Computed values

Crystal & Symmetry & Theory & Remark & Result \\
\hline
CaZnSeTe & R3m & PBEsol & - & unit cell volume (hexagonal axes, Z = 3) 367.9 Å³ \\
Ba$_2$GdTl$_{10}$In & Immm & PBE+U & - & cell volume V 906.9 Å³; number of formula units Z 2 \\
BiSb$_3$Se$_2$Te$_4$ & Imm2 & r²SCAN & - & volume of the conventional unit cell 613.4 Å³; number of atoms in the cell 20 \\
HfMnCo2B & P4/mbm & r²SCAN & - & volume of the conventional unit cell (20 atoms) 229.2 Å³ \\
antifluorite Na$_2$Se & - & PBEsol & - & volume of the unit cell (12 atoms) 311.4 Å³ \\
AuIn2 & Fm-3m & r²SCAN & - & cell volume (12 atoms) 282.6 Å³; volume per atom 23.55 Å³ \\
Sr$_5$CaO$_6$ & C2/m & r²SCAN & - & volume of the unit cell 398.5 Å³; number of formula units Z 2; volume per atom 16.61 Å³ \\
ZrTi$_2$Te$_6$ & P$\bar{3}$1m & rev-vdW-DF2 & - & cell volume 260.0 Å³; number of atoms in the cell 9 \\
Co$_2$TaSi$_2$ & I4/mmm & vdW-DF3-opt2 & - & unit cell volume 125.2 Å³; number of atoms in the cell 10; volume per atom 12.52 Å³ \\
Cs$_3$Gd$_2$Br$_9$ & R$\bar{3}$c & r²SCAN+rVV10 & - & unit cell volume (hexagonal axes, Z = 6) 3064 Å³ \\
FeGaSn & Pmmm & r²SCAN & not the ground state; doubtful & volume of the unit cell (3 atoms) 50.82 Å³ \\
IrCu$_2$ & P$\bar{3}$m1 & optB88-vdW & - & unit cell volume 39.32 Å³; number of formula units Z 1 \\
CdMnSnCl6 & P-31c & r²SCAN+U+rVV10 & - & conventional cell volume (18 atoms) 460.4 Å³ \\
Zn$_2$SnGeAs$_4$ & Ama2 & PBEsol & - & conventional cell volume 763.2 Å³; number of atoms in the cell 32; volume per atom 23.85 Å³ \\
D03 NdMg$_3$ & - & r²SCAN & - & unit cell volume (16 atoms) 405.8 Å³; volume per atom 25.36 Å³ \\
K$_2$ZnSnSeTe$_3$ & Cm & HISS & - & cell volume V (Z = 2) 563.3 Å³ \\
SiGe$_3$ & P$\bar{4}$m2 & GFN1-xTB (tight binding) & - & volume of the unit cell 94.87 Å³; number of formula units Z 1 \\
VCo2Ni & R-3m & SevenNet-0 (machine-learned potential) & - & unit-cell volume (hexagonal axes) 394.1 Å³; number of formula units Z 9 \\
hexagonal-diamond Ge & P6$_3$/mmc & PET-OMAD-S (machine-learned potential) & - & unit-cell volume (4 atoms) 91.07 Å³; volume per atom 22.77 Å³ \\
YClIBr & C2 & rVV10 & - & unit-cell volume (16 atoms) 587.4 Å³; volume per atom 36.71 Å³ \\
MgPt$_2$In & P4/mmm & HSE06 & - & volume of the conventional unit cell 65.89 Å³; number of formula units Z 1; volume per atom 16.47 Å³ \\
Pt$_2$Si$_3$ & P6$_3$/mmc & MS1 & - & volume of the unit cell (10 atoms) 157.6 Å³; volume per atom 15.76 Å³ \\
K$_3$SbO$_4$ & P2/c & r²SCAN+rVV10 & - & unit cell volume (16 atoms) 254.4 Å³; volume per atom 15.90 Å³ \\
Nb$_3$C$_2$Sb & P6$_3$/mmc & r²SCAN & - & volume of the conventional unit cell 171.8 Å³; number of formula units Z 2; volume per atom 14.32 Å³ \\
Zr$_3$Re$_3$Si$_2$B & P$\bar{6}$2m & PBEsol & - & unit cell volume 134.5 Å³; number of atoms in the cell 9 \\
Na$_2$SnS$_2$ & Pbcn & r²SCAN+rVV10 & - & volume of the unit cell (Z = 8) 1030 Å³; volume per atom 25.74 Å³ \\
Sr$_3$ZnTe$_4$ & P$\bar{4}$2$_1$c & HSE06 & - & unit cell volume (Z = 2) 531.8 Å³ \\
MgZn$_3$Sn$_4$As$_8$ & P1 & HSE06 & - & unit-cell volume 416.9 Å³; number of formula units Z 1 \\
Ti$_2$PN & P6$_3$/mmc & r²SCAN+rVV10 & - & unit cell volume 193.6 Å³; number of formula units Z 4 \\
BaYMn$_2$O$_5$ & P4/nmm & PBE+U & - & volume of the conventional unit cell 244.1 Å³; number of atoms in the cell 18 \\
ZrSnHf$_2$Si$_2$O$_{12}$ & C2 & PBEsol & - & conventional cell volume (Z = 2) 724.6 Å³ \\
Ti2Mn3Ge & P63/mmc & r²SCAN & - & unit cell volume (Z = 2) 170.0 Å³ \\